Ga2SiO5 in Pnnm, (110) surface, against: GaAs by r2SCAN+rVV10 → surface ionization potential (semilocal DFT) 9.24 eV, surface electron affinity (semilocal DFT) 5.33 eV
Ag$_{2}$HgI$_{2}$ in R$\bar{3}$m, (0001) surface plane by r2SCAN+rVV10 → surface ionization potential (semilocal DFT) 6.29 eV, surface electron affinity (semilocal DFT) 4.94 eV